First-principles data

Y2NiSn3 in Cm by r2SCAN -> L* (CIELAB colour) 78, a* value 0.00, CIELAB b* 2, chroma C* 2
YSc2Fe in P4/mmm by r2SCAN -> L* (CIELAB colour) 76, a* value 0.00, CIELAB b* 4, chroma C* 4
ZrCu4Zn8 intermetallic in I4/mmm, No. 139 by r2SCAN -> L* (CIELAB colour) 79, a* value 7, CIELAB b* 6, chroma C* 9
rhodium iridium germanide (RhIrGe2) in Pmn21, No. 31 by r2SCAN -> L* (CIELAB colour) 74, a* value 0.00, CIELAB b* -1, chroma C* 1
LaYNi4Sn2 intermetallic in P-6m2, No. 187 by r2SCAN -> L* (CIELAB colour) 74, a* value 1, CIELAB b* 7, chroma C* 7
zirconium cobalt aluminum germanide (Zr3CoAl3Ge2) in P-62m, No. 189 by r2SCAN -> L* (CIELAB colour) 76, a* value 3, CIELAB b* 0.00, chroma C* 3
Y8P3NTe4 in R-3m by r2SCAN -> L* (CIELAB colour) 61, a* value 0.00, CIELAB b* 1, chroma C* 1
Hf8In2C3N3 in P-3m1, No. 164 by r2SCAN -> L* (CIELAB colour) 79, a* value -1, CIELAB b* 5, chroma C* 5
YIr3Zn2 intermetallic in P6/mmm, No. 191 by r2SCAN -> L* (CIELAB colour) 84, a* value 0.00, CIELAB b* 8, chroma C* 8
TiPdZn intermetallic in P63/mmc, No. 194 by r2SCAN -> L* (CIELAB colour) 84, a* value -4, CIELAB b* 9, chroma C* 10
TaNi4Au intermetallic in F-43m, No. 216 by r2SCAN -> L* (CIELAB colour) 79, a* value 8, CIELAB b* 0.00, chroma C* 8
Sc5PS4 in Immm, No. 71 by r2SCAN -> L* (CIELAB colour) 58, a* value 31, CIELAB b* 25, chroma C* 40
Sc2MnGeC in P4/mmm by r2SCAN -> L* (CIELAB colour) 72, a* value 0.00, CIELAB b* -2, chroma C* 2
nickel aluminum germanide (Ni6AlGe) in P4/mmm, No. 123 by r2SCAN -> L* (CIELAB colour) 86, a* value -2, CIELAB b* 5, chroma C* 6
scandium copper silicide (ScCu2Si3) in C2/m, No. 12 by r2SCAN -> L* (CIELAB colour) 79, a* value 1, CIELAB b* -1, chroma C* 2
Y2CuZn3 intermetallic in Pmm2, No. 25 by r2SCAN -> L* (CIELAB colour) 85, a* value -4, CIELAB b* 26, chroma C* 26
LuPb3 intermetallic in Pm-3m, No. 221 by r2SCAN -> L* (CIELAB colour) 87, a* value 1, CIELAB b* 3, chroma C* 3
gold iridium telluride (AuIr2Te4) in Fd-3m, No. 227 by r2SCAN+rVV10 -> L* (CIELAB colour) 70, a* value 4, CIELAB b* -3, chroma C* 5
calcium silver antimonide (CaAgSb) in P-62m, No. 189 by r2SCAN -> L* (CIELAB colour) 75, a* value -5, CIELAB b* -2, chroma C* 6
copper tantalum sulfide (Cu2TaS4) in P-42m, No. 111 by r2SCAN+rVV10 -> L* (CIELAB colour) 51, a* value 3, CIELAB b* -11, chroma C* 12
BaMgRhGa2 in P4/mmm by r2SCAN -> L* (CIELAB colour) 73, a* value 1, CIELAB b* -6, chroma C* 6
V4Mo3Ir intermetallic in P4/mmm, No. 123 by r2SCAN -> L* (CIELAB colour) 82, a* value 1, CIELAB b* 1, chroma C* 2
Y2Pt4InSn3 in P-4m2 by r2SCAN -> L* (CIELAB colour) 72, a* value 2, CIELAB b* 5, chroma C* 6
scandium iridium silicide (Sc4Ir7Si6) in Im-3m, No. 229 by r2SCAN -> L* (CIELAB colour) 76, a* value -4, CIELAB b* -1, chroma C* 4